Calculated properties

Q: What does r2SCAN+U give for Mn5Sn(PO4)6 (P1, No. 1)?
A: The electron effective mass me* at 22° to [11−1] is 3.7 mₑ, the me* at 21° from the (010) plane normal is 4.9 mₑ and the electron m* at 16° relative to the c axis is 7.9 mₑ.

Q: What does r²SCAN give for the lanthanum aluminum nitride LaAl2N3 (Cmc2_1, No. 36)?
A: The optical dielectric constant calculated with r2SCAN is 5.68.

Q: What does r2SCAN+U give for FeH2P3O10 (P2_1/c, No. 14)?
A: The 44 component of the elastic stiffness tensor in Voigt notation is 27.9 GPa, the 55 component of the elastic stiffness tensor in Voigt notation is 20.7 GPa, the 66 component of the elastic stiffness tensor in Voigt notation is 33.2 GPa, the 15 component of the elastic stiffness tensor in Voigt notation is -10.2 GPa, the 25 component of the elastic stiffness tensor in Voigt notation is 1.0 GPa and the 35 component of the elastic stiffness tensor in Voigt notation is -12.4 GPa.

Task: estimate the r²SCAN result for the calcium gallium silicide Ca3GaSi3 (Imm2, No. 44).
Answer: B0 59 GPa

Task: estimate the r²SCAN result for ThRhSiH (P4/nmm, No. 129).
Answer: resistivity–mean free path product along the worst axis 27.4 ×10⁻¹⁶ Ω m²

Q: What does r2SCAN+rVV10 give for Pnma CaMnO3(010) on I41/amd TiO2(112)?
A: The work of interfacial separation is 1.94 J/m², the closest atomic contact across the interface is 1.81 Å and the dipole-induced potential shift at the interface is -0.10 eV.

Q: What does r2SCAN+U give for CuMn2(PO4)2 (P-1, No. 2)?
A: The K/μ is 2.48, the longitudinal sound velocity is 5.86 km s⁻¹, the shear-wave speed cs is 3.00 km s⁻¹, the Debye sound velocity vD is 3.36 km s⁻¹, the characteristic Debye temperature Θ is 440 K and the minimum lattice thermal conductivity κ_min is 1.3 W/(m·K).

Q: What does r²SCAN give for ScPt5 intermetallic (P-62m, No. 189)?
A: The E_f is -0.66 eV atom⁻¹.

Task: estimate the r²SCAN result for Ti8FeRh3 intermetallic (P4/mmm, No. 123).
Answer: mean atomic volume 15.0 A^3/atom

Task: estimate the r²SCAN result for the lanthanum erbium oxide LaErO3 (Pnma, No. 62).
Answer: lattice thermal conductivity κa at 300 K from r2SCAN BTE calculations 2.29 W/(m·K), b-axis lattice thermal conductivity at 300 K from the Boltzmann transport equation with r2SCAN 2.18 W/(m·K), κL along c at 300 K (r2SCAN-BTE) 2.14 W/(m·K), mean free path above which phonons carry half of the heat at 300 K (Boltzmann transport, r²SCAN) 24.5 nm, direction-averaged phonon thermal conductivity of the isotopically pure crystal at 300 K from the Boltzmann transport equation with r2SCAN 2.21 W/(m·K) and relative weight of four-phonon processes in the scattering of heat-conducting phonons at 300 K (r2SCAN Boltzmann transport) 23.9 %

Q: What does r²SCAN give for the 121Sb Mössbauer spectrum of Sc5SbS4 (Immm, No. 71)?
A: The Sb Mössbauer isomer shift with respect to InSb is 1.48 mm/s, the quadrupole coupling eQV_zz at the Sb site is 3.15 mm/s, the zz component of the Sb electric-field-gradient tensor in its principal axis system is -7.19 ×10²¹ V/m² and the electric field gradient asymmetry η at the antimony nucleus is 0.45.

Task: estimate the r²SCAN result for clinopyroxene NaScGe2O6 (T = 300 K).
Answer: frequency ω at which the normalized cumulative κL of 100 nm grains reaches 50% 78 cm⁻¹ and frequency ω at which the normalized cumulative κL of 100 nm grains reaches 90% 311 cm⁻¹

Task: estimate the r²SCAN result for Mg2Ni3In (P63/mmc).
Answer: E_f -0.16 eV atom⁻¹

Task: estimate the HSE06+SOC result for electrons in the conduction band of yttrium tantalum oxide YTa3O9 (P2_1/m, No. 11).
Answer: Seebeck coefficient at 900 K and a carrier concentration of 1e+18 cm⁻³ -729 μV/K, Seebeck coefficient at 900 K and a carrier concentration of 1e+19 cm⁻³ -531 μV/K, Seebeck coefficient at 900 K and a carrier concentration of 1e+20 cm⁻³ -335 μV/K and Seebeck coefficient at 900 K and a carrier concentration of 1e+21 cm⁻³ -151 μV/K

Q: What does r²SCAN give for the lanthanum zinc antimonide LaZn2Sb2 (Cmcm, No. 63)?
A: The bare plasma frequency ωpl is 4.34 eV, the vF,rms is 6.81 ×10⁵ m/s, the λ × ρ0 is 21.2 ×10⁻¹⁶ Ω m², the smallest intraband plasma frequency is 1.13 eV, the ħω_p (max) is 5.29 eV and the ρλ product along the best axis is 14.4 ×10⁻¹⁶ Ω m².

Task: estimate the r2SCAN+rVV10 result for NiPdTe4 (P2/m) (remark: metallic, and in good metals electrons carry most of the heat).
Answer: K/μ 2.04, longitudinal sound velocity 3.50 km s⁻¹, shear-wave speed cs 1.90 km s⁻¹, Debye sound velocity vD 2.12 km s⁻¹, characteristic Debye temperature Θ 221 K and minimum lattice thermal conductivity κ_min 0.49 W/(m·K)

Task: estimate the r²SCAN result for La2CuZnAs2O2 (P-4m2, No. 115).
Answer: mean La on-site force constant 174 N/m, mean Cu on-site force constant 51 N/m, mean Zn on-site force constant 79 N/m, mean As on-site force constant 109 N/m and mean O on-site force constant 137 N/m

Task: estimate the HSE result for the rubidium gold plutonium oxide Rb2AuPuO6 (I4/mmm, No. 139).
Answer: theoretical minimum direct energy gap 1.87 eV

Task: estimate the r²SCAN result for PrFeCo4 (P-6m2).
Answer: modulus of elasticity in shear 47 GPa and Young's modulus of elasticity 125 GPa

Task: estimate the r²SCAN result for the palladium platinum silicide PdPtSi (P4/mmm, No. 123) (2/2 SL).
Answer: B0 200 GPa

Task: estimate the r²SCAN result for Cr6Rh5Pt intermetallic (Immm, No. 71).
Answer: resistivity–mean free path product along the worst axis 8.91 ×10⁻¹⁶ Ω m²

Task: estimate the HSE result for TlSrFe2Br8 (P1).
Answer: theoretical minimum direct energy gap 2.21 eV and theoretical E_gap with SO coupling 1.46 eV

Q: What does MACE-MPA-0 (machine-learned potential) give for CsRbIn2O4 (I-4)?
A: The modulus of rigidity (Hill average) is 13.68 GPa, the Young's modulus E in the Hill approximation is 36.82 GPa, the second-order elastic constant C11 is 84.05 GPa, the second-order elastic constant C12 is 29.21 GPa, the second-order elastic constant C13 is 33.52 GPa and the second-order elastic constant C33 is 35.59 GPa.

Q: What does HSE give for Si replacing Ga in Cu2Ga2Se3S (C2, No. 5)?
A: The (+1/0) CTL above the VBM is 1.53 eV and the (+1/0) CTL below the CBM is 0.01 eV.

Task: estimate the r2SCAN+rVV10 result for C16H13ClN2O3 (Cc, No. 9).
Answer: zz component of the Cl electric-field-gradient tensor in its principal axis system 34.5 ×10²¹ V/m², electric field gradient asymmetry η at the chlorine nucleus 0.10, Cl quadrupolar coupling constant CQ (absolute value) 68.2 MHz and highest ν_NQR(Cl) 34.2 MHz

Task: estimate the r²SCAN result for MoIr2Al8 intermetallic (Immm, No. 71).
Answer: B0 160 GPa

Task: estimate the PBEsol+D3 result for the neutral Si vacancy in barium silicide BaSi (Pnma, No. 62) (32-atom host supercell).
Answer: electronic density of states near the Fermi level (within about 0.4 eV) 0.535 states/eV per atom

Q: What does r2SCAN+rVV10 give for La3AsPO (P21/m)?
A: The mean Bader effective charge QB of La is 1.67 e, the mean Bader effective charge QB of As is -1.83 e, the mean Bader effective charge QB of P is -1.81 e and the mean Bader effective charge QB of O is -1.36 e.

Q: What does r²SCAN give for ZrPdCuIn intermetallic (P4_2/mmc, No. 131)?
A: The electronic density of states near the Fermi level (within about 0.4 eV) is 0.413 states/eV per atom.

Q: What does r²SCAN give for the lanthanum phosphide LaP2 (P2_1/c, No. 14)?
A: The 46 component of the elastic stiffness tensor in Voigt notation is -1.1 GPa.

Q: What does r²SCAN give for the copper palladium selenide CuPdSe4 (C2/m, No. 12)?
A: The E_f is -0.16 eV atom⁻¹.

Task: estimate the r²SCAN result for Ba4SnPbBi5 intermetallic (Pm, No. 6).
Answer: Sn–neighbour distance averaged over the 3 closest atoms 3.010 Å and Pb–neighbour distance averaged over the 3 closest atoms 3.105 Å